First-principles data

CaRhAl (Pnma) by DFT-r2SCAN -> energy above hull (E_hull) 75 meV/atom, E_coh 4.41 eV/atom, N(E_F) 0.48 per eV per atom, bare electronic specific heat coefficient γ 3.39 mJ/(mol K²), density 4.86 g/cm³
MnCo (Pm3̄m) by r²SCAN, quasi-harmonic to first order, at constant pressure, with the electrons' part, if any -> constant-pressure heat capacity C_p at room temperature computed with the r2SCAN functional 46.6 J/(mol K)
3R-niobium disulfide (NbS2), +0.5% biaxial strain in the (0001) plane by PBEsol+DMFT -> γ 7.650 mJ/(mol K²); vs measured: unstrained NbS2 (2H, P63/mmc): Sommerfeld coefficient 18 mJ/(mol K²) (approximate value)
Mg2Ni2In (C2/c) by DFT-r2SCAN -> energy above hull (E_hull) 53 meV/atom, E_coh 3.16 eV/atom, N(E_F) 0.34 per eV per atom, bare electronic specific heat coefficient γ 4.00 mJ/(mol K²), density 5.65 g/cm³
Hf2TiTe6 (C2/m) by r²SCAN+rVV10 -> energy above hull (E_hull) 21 meV/atom, E_coh 4.61 eV/atom, N(E_F) 0.27 per eV per atom, bare electronic specific heat coefficient γ 5.67 mJ/(mol K²), density 7.06 g/cm³, E_form (SOC) -0.907 eV/atom
V₃Ru (Cmcm) by DFT-r2SCAN -> energy above hull (E_hull) 0.0 meV/atom, E_coh 5.42 eV/atom, N(E_F) 0.48 per eV per atom, bare electronic specific heat coefficient γ 4.48 mJ/(mol K²), density 8.01 g/cm³
Y₂CoCuC (P4/mmm) by PBEsol+DMFT -> γ 5.755 mJ/(mol K²)
NbAu₄ (I4/m) by PBEsol+DMFT -> γ 15.075 mJ/(mol K²)